Simulation summary

Compound, Symmetry, Case, Theory, Remark, Calculated lowest direct band-gap energy E_dir [eV]
rhombohedral AlB2Ga2P5, R3m, -, r2SCAN0+SOC, -, 2.459
orthorhombic AsHf2KO6, Amm2, -, PBEsol, -, 3.708
BiSbSnZn, -, "(11-20) thin film, about 9 Å thick (on the ordered crystal's own axes), with P for the outermost Bi", HSE06, -, 0.824
Ba3Bi2As4, C2/c, on the lattice of Ba3Bi2P4, LC-ωPBE, "doubtful: the k-points may have missed a band edge, or a crossing of bands", 4.577